DFT results

Compound  Symmetry  Case  Method  Result  observed
CaMg2Sb2  P-3m1  -  PET-OMAD-S (machine-learned potential)  Voigt–Reuss–Hill shear modulus 26.56 GPa; Hill-averaged Young's modulus 65.18 GPa; elastic modulus C<sub>11</sub> 78.44 GPa; elastic modulus C<sub>12</sub> 27.06 GPa; elastic modulus C<sub>13</sub> 21.19 GPa; elastic modulus C<sub>33</sub> 65.09 GPa  -
Cd2Zn2S3Te  P3m1  -  DFT (PBEsol)  Voigt–Reuss–Hill shear modulus 19.70 GPa; Hill-averaged Young's modulus 53.10 GPa; elastic modulus C<sub>11</sub> 81.37 GPa; elastic modulus C<sub>12</sub> 45.02 GPa; elastic modulus C<sub>13</sub> 40.13 GPa; elastic modulus C<sub>33</sub> 114.8 GPa  -
In<sub>5</sub>GaSe<sub>3</sub>S<sub>3</sub>  P3m1, No. 156  -  MACE-MPA-0+D3(BJ) (machine-learned potential)  Voigt–Reuss–Hill shear modulus 17.53 GPa; Hill-averaged Young's modulus 43.75 GPa; elastic modulus C<sub>11</sub> 78.32 GPa; elastic modulus C<sub>12</sub> 28.61 GPa; elastic modulus C<sub>13</sub> 7.94 GPa; elastic modulus C<sub>33</sub> 38.68 GPa  -
orthorhombic Ti₃MoCN₃  Pmm2  -  SevenNet-l3i5 (machine-learned potential)  Voigt–Reuss–Hill shear modulus 76.25 GPa; Hill-averaged Young's modulus 209.4 GPa; Poisson's ratio (Voigt–Reuss–Hill average) 0.373; longitudinal sound velocity v<sub>l</sub> (polycrystalline) 7.852 km/s; polycrystalline shear wave velocity 3.529 km/s; θ<sub>D</sub> from the mean sound velocity 550.9 K  -
MgZnCd<sub>2</sub>Te<sub>4</sub>  Pm, No. 6  -  PET-OMAD-S (machine-learned potential)  Voigt–Reuss–Hill shear modulus 14.50 GPa; Hill-averaged Young's modulus 38.83 GPa; maximum zone-centre vibrational frequency of the computational cell 256.8 cm^-1; mixing energy relative to MgCdTe<sub>2</sub> and ZnCdTe<sub>2</sub> in the Pmc21 structure 5.118 meV atom⁻¹; Poisson's ratio (Voigt–Reuss–Hill average) 0.339; longitudinal sound velocity v<sub>l</sub> (polycrystalline) 3.355 km/s  -
Al<sub>4</sub>GeSb<sub>2</sub>Te  I-42m, No. 121  -  MACE-MPA-0 (machine-learned potential)  Voigt–Reuss–Hill shear modulus 23.86 GPa; Hill-averaged Young's modulus 62.15 GPa; elastic modulus C<sub>11</sub> 73.87 GPa; elastic modulus C<sub>12</sub> 41.91 GPa; elastic modulus C<sub>13</sub> 41.52 GPa; elastic modulus C<sub>33</sub> 73.98 GPa  -
GdAG (gadolinium aluminum garnet)  -  with the lattice vectors of Gd<sub>3</sub>Ga<sub>5</sub>O<sub>12</sub>  r2SCAN meta-GGA  Voigt–Reuss–Hill shear modulus 95.99 GPa; Hill-averaged Young's modulus 233.4 GPa; elastic modulus C<sub>11</sub> 256.9 GPa; elastic modulus C<sub>12</sub> 77.03 GPa; elastic modulus C<sub>44</sub> 100.3 GPa; maximum local spin moment 6.941 μ_B  -
RhGaSb  F-43m, No. 216  -  PET-OMat-S (machine-learned potential)  Voigt–Reuss–Hill shear modulus 27.86 GPa; Hill-averaged Young's modulus 76.72 GPa; elastic modulus C<sub>11</sub> 141.3 GPa; elastic modulus C<sub>12</sub> 84.83 GPa; elastic modulus C<sub>44</sub> 27.60 GPa; Poisson's ratio (Voigt–Reuss–Hill average) 0.377  -
Ba<sub>3</sub>O  Cmme, No. 67  -  MACE-MPA-0 (machine-learned potential)  Voigt–Reuss–Hill shear modulus 6.05 GPa; Hill-averaged Young's modulus 14.69 GPa; Poisson's ratio (Voigt–Reuss–Hill average) 0.213; longitudinal sound velocity v<sub>l</sub> (polycrystalline) 2.295 km/s; polycrystalline shear wave velocity 1.386 km/s; θ<sub>D</sub> from the mean sound velocity 119.0 K  -
Ca<sub>2</sub>AuO<sub>2</sub>Br  R-3m, No. 166  -  vdW-DF3-opt2  Voigt–Reuss–Hill shear modulus 22.32 GPa; Hill-averaged Young's modulus 59.84 GPa; elastic modulus C<sub>11</sub> 99.43 GPa; elastic modulus C<sub>12</sub> 49.97 GPa; elastic modulus C<sub>13</sub> 37.76 GPa  -
CaNiZnSi2  I-4m2  -  PET-OMat-S (machine-learned potential)  Voigt–Reuss–Hill shear modulus 55.22 GPa; Hill-averaged Young's modulus 137.7 GPa; elastic modulus C<sub>11</sub> 154.4 GPa; elastic modulus C<sub>12</sub> 43.03 GPa; elastic modulus C<sub>13</sub> 63.13 GPa; elastic modulus C<sub>33</sub> 173.7 GPa  -
Ti<sub>5</sub>Zn<sub>3</sub>  Cmmm, No. 65  -  PET-OMAD-S (machine-learned potential)  Voigt–Reuss–Hill shear modulus 34.12 GPa; Hill-averaged Young's modulus 93.13 GPa; Poisson's ratio (Voigt–Reuss–Hill average) 0.365; longitudinal sound velocity v<sub>l</sub> (polycrystalline) 5.186 km/s; polycrystalline shear wave velocity 2.393 km/s; θ<sub>D</sub> from the mean sound velocity 324.2 K  -
Hf2Ti3Mn  R-3m  -  MACE-MPA-0 (machine-learned potential)  Voigt–Reuss–Hill shear modulus 49.24 GPa; Hill-averaged Young's modulus 132.5 GPa; elastic modulus C<sub>11</sub> 208.7 GPa; elastic modulus C<sub>12</sub> 87.72 GPa; elastic modulus C<sub>13</sub> 119.7 GPa; elastic modulus C<sub>33</sub> 219.9 GPa  -
CsKLi<sub>2</sub>Te<sub>2</sub>  P4mm, No. 99  -  MACE-MPA-0 (machine-learned potential)  Voigt–Reuss–Hill shear modulus 10.24 GPa; Hill-averaged Young's modulus 24.99 GPa; elastic modulus C<sub>11</sub> 38.19 GPa; elastic modulus C<sub>12</sub> 8.85 GPa; elastic modulus C<sub>13</sub> 9.58 GPa; elastic modulus C<sub>33</sub> 14.86 GPa  -
Cu<sub>2</sub>GeSe<sub>3</sub> (copper germanium selenide)  Cmc2<sub>1</sub>, No. 36  -  DFT (PBEsol)  Voigt–Reuss–Hill shear modulus 27.75 GPa; Hill-averaged Young's modulus 73.54 GPa; relative energy vs. the Imm2 polymorph 14.77 meV atom⁻¹; Poisson's ratio (Voigt–Reuss–Hill average) 0.325; longitudinal sound velocity v<sub>l</sub> (polycrystalline) 4.326 km/s; polycrystalline shear wave velocity 2.203 km/s  Cu2GeSe3 (Imm2): transverse speed of sound = 2.41 km/s (298 K, ultrasonic); Cu2GeSe3 (high-temperature cubic, F-43m): longitudinal speed of sound = 4.02 km/s (polycrystal, ultrasonic)
HfNbRuNi  P4mm, No. 99  -  SevenNet-l3i5 (machine-learned potential)  Voigt–Reuss–Hill shear modulus 12.84 GPa; Hill-averaged Young's modulus 37.69 GPa; elastic modulus C<sub>11</sub> 216.6 GPa; elastic modulus C<sub>12</sub> 162.8 GPa; elastic modulus C<sub>13</sub> 186.6 GPa; elastic modulus C<sub>33</sub> 227.0 GPa  -